When In7P6As (R3m, #160) is calculated with PET-MAD-S 1.6 (machine-learned potential), the unit cell volume (hexagonal axes, 42 atoms) is 1096 Å³.
We ran mBEEF on V2N (P42/mnm) and found that its conventional cell volume (Z = 2) is 63.40 Å³ and its volume per atom is 10.57 Å³.
When GeSb2S2Te2 (I-4m2, #119) is calculated with r2SCAN+rVV10, the cell volume is 388.1 Å³ and the number of atoms in the cell is 14.
When Mn2YbLiP2 (P-3m1, #164) is calculated with r2SCAN (remark: not the ground state; doubtful), the volume of the unit cell (Z = 1) is 82.15 Å³.
We ran PBEsol on Ti2Mn3Si (P63/mmc) and found that its cell volume V (Z = 2) is 148.4 Å³.
When AgSrSb (P6_3/mmc, #194) is calculated with r2SCAN, the unit cell volume is 171.8 Å³ and the number of atoms in the cell is 6.
When cubic indium phosphide (F-43m, #216) is calculated with PBEsol, the conventional cell volume is 202.6 Å³, the number of atoms in the cell is 8 and the volume per atom is 25.33 Å³.
When La2AsSe (I4_1/amd, #141) is calculated with r2SCAN, the unit cell volume is 465.6 Å³ and the number of formula units Z is 4.
When Heusler SnNi2Lu (Fm-3m, #225) is calculated with CHGNet 0.3.0 (machine-learned potential), the unit-cell volume (Z = 4) is 263.5 Å³ and the volume per atom is 16.47 Å³.
We ran r2SCAN on NiTi2P (P2_1/m, #11) and found that its unit-cell volume (8 atoms) is 111.0 Å³.
We ran WC on wurtzite zinc telluride and found that its unit-cell volume is 116.0 Å³, its number of formula units Z is 2 and its volume per atom is 29.00 Å³.
We ran r2SCAN+rVV10 on WCuNO6 (P-1, #2) and found that its unit cell volume (18 atoms) is 215.3 Å³ and its volume per atom is 11.96 Å³.
We ran r2SCAN on InCuNi2 (Fm-3m, #225) and found that its unit-cell volume is 206.7 Å³ and its number of atoms in the cell is 16.
When TiFe (Pm-3m, #221) is calculated with PET-OMat-S (machine-learned potential), the volume of the conventional unit cell is 25.77 Å³, the number of formula units Z is 1 and the volume per atom is 12.88 Å³.
When monoclinic double perovskite NiSr2TeO6 is calculated with PET-OMat-S (machine-learned potential), the unit cell volume (20 atoms) is 257.3 Å³ and the volume per atom is 12.87 Å³.
When Ti16GdGe15O47N (P1, #1) is calculated with r2SCAN+U+rVV10, the unit cell volume (Z = 1) is 1078 Å³ and the volume per atom is 13.47 Å³.